Simulation summary

| formula | symmetry | functional | result |
|---|---|---|---|
| intermetallic Ta4WMn5 | P4/mmm, tetragonal | DFT (r2SCAN) | unit cell volume (10 atoms) 139.3 Å³; volume per atom 13.93 Å³ |
| NaSrZnAs | Imm2 | r2SCAN+D4 | unit cell volume 198.9 Å³; number of formula units Z 2; volume per atom 24.86 Å³ |